Ba1 Cl8 Ge2 Mn1 (P-1, No. 2) by r2SCAN+U+rVV10 => in-plane me* 0.66 m_e, electron effective mass mn* (density of states) 1.1 m_e, CB effective density of states at room temperature 2.9e+19 per cm³, energy offset of the next same-spin conduction band 0.15 eV, ΔE from CBM to opposite-spin CBM 0.08 eV, hole effective mass mh* 7.2 m_e
C10H18Cu3N4O16P4 (P-1) by r2SCAN+rVV10 => in-plane me* 8.3 m_e, electron effective mass mn* (density of states) 9.8 m_e, CB effective density of states at room temperature 7.6e+20 per cm³, energy offset of the next same-spin conduction band 0.00 eV, ΔE from CBM to opposite-spin CBM 0.27 eV, hole effective mass mh* 10 m_e